Within HSE06, orthorhombic V2Sr3H2O5 [Immm] is found to have a theoretical band gap of 2.62 eV.
Within LDA, monoclinic VNO [P21/c] (on the lattice of NbNO) is found to have a theoretical band gap of 0.49 eV.
hexagonal AlGa2N2P [P63mc] (-4.5% uniaxial strain along [1-100]) was studied in HSE06, where its theoretical band gap equals 0.00 eV.
Within evGW0@r2SCAN, cubic MgCaGe [F-43m] is found to have a theoretical band gap of 1.24 eV.
Within HISS, tetragonal ZnCu2GeTe4 [I-42m] is found to have a theoretical band gap of 0.61 eV.
monoclinic Sn3AuAs [C2/m] was studied in HSE06, where its theoretical band gap equals 0.00 eV.
InSbSe3 [Cmc21] (+3% uniaxial strain along [100]) was studied in rVV10 (remark: doubtful: the gap is so narrow that the bands may be crossed or inverted), where its theoretical band gap equals 0.06 eV. Measurements on unstrained InSbSe3 (α, orthorhombic) find a band gap of 1.1 eV.
Within HSE06, monoclinic SnBeRbCl5 [C2/c] is found to have a theoretical band gap of 3.56 eV.